Calculations on Bi₂ZnPd₉ [P4/mmm] with DFT-r2SCAN yield a unit cell volume of 195.6 Å³ and a number of formula units Z of 1. With rev-vdW-DF2, we obtain for Hf2Ti2S5Se3 [Pm] a unit cell volume of 257.8 Å³ and a number of formula units Z of 1. With r2SCAN+SOC, we obtain for Zn₂MoTi₃ [Cmmm] a unit cell volume (Z = 2) of 185.7 Å³. Calculations on Mg4Sc2Zr3N9 [Immm] with DFT-r2SCAN yield a unit cell volume (Z = 2) of 407.2 Å³. With DFT-PBEsol, we obtain for Zn2SeS [P-4m2] a unit cell volume (4 atoms) of 82.85 Å³ and a volume per atom of 20.71 Å³. Calculations on AlRh₆NaSi₃ [P-6m2] with DFT-r2SCAN yield a unit cell volume of 158.2 Å³ and a number of formula units Z of 1. Calculations on ScTe₃ [P2₁/m] with vdW-DF-cx yield a unit cell volume (Z = 2) of 226.8 Å³ and a volume per atom of 28.35 Å³. Calculations on CsCl-type InPd with DFT-HSE06 yield a unit cell volume (Z = 1) of 35.04 Å³.